{"compound": "Ga5As3Se3", "space_group": "Pmm2", "method": "r²SCAN and r²SCAN+rVV10", "wavenumber of the highest-lying longitudinal polar phonon [cm⁻¹]": 299}
{"compound": "RuTh2Cl2", "space_group": "No. 166", "method": "HSE06", "calculated fundamental gap including spin–orbit effects [eV]": 0.00}
{"compound": "HgCdSeS", "space_group": "R3m", "method": "HSE06", "calculated energy band gap [eV]": 0.7}
{"compound": "AgAu8Ga6", "space_group": "R-3", "method": "r²SCAN", "orbital-resolved DOS at EF for Ag 4d (eV⁻¹ per Ag atom)": 0.044, "orbital-resolved DOS at EF for Au 5d (eV⁻¹ per Au atom)": 0.079, "orbital-resolved DOS at EF for Ga 4s (eV⁻¹ per Ga atom)": 0.10, "orbital-resolved DOS at EF for Ga 4p (eV⁻¹ per Ga atom)": 0.31}
{"compound": "GaRu5Sc6", "space_group": "No. 71", "system": "recoil-free γ-ray resonance absorption by ruthenium-99", "method": "r²SCAN", "average isomer shift relative to Ru metal [mm/s]": -0.11}
{"compound": "CdP4", "space_group": "No. 14", "system": "electrons in the conduction band", "method": "r²SCAN + SOC", "remark": "The undoped crystal's own electrons and holes change the coefficient by 10 μV/K or more up to 10¹⁸ per cm³ at 600 K and up to 10¹⁹ at 900 K, and the second set's often at heavier doping and lower temperature too. Those values hang on the gap, and on giving electrons and holes the same relaxation time. r2SCAN usually makes a gap too narrow. HSE06 gives these bands a gap of 1.03 eV", "(S²σ/τ)_max at room temperature [×10¹⁰ W/(m K² s)]": 8.0, "(S²σ/τ)_max at T = 600 K [×10¹⁰ W/(m K² s)]": 21, "(S²σ/τ)_max at T = 900 K [×10¹⁰ W/(m K² s)]": 38}
{"compound": "NpCeNa2S4", "space_group": "No. 10", "system": "recoil-free γ-ray resonance absorption by neptunium-237", "method": "r²SCAN", "Np isomer shift δ (vs. NpAl2) [mm/s]": 22}
{"compound": "PdCrTiO6", "space_group": "P42nm", "method": "r²SCAN", "ab-plane hole mass [mₑ]": 2.1, "effective mass of holes in the c direction [mₑ]": 2.7}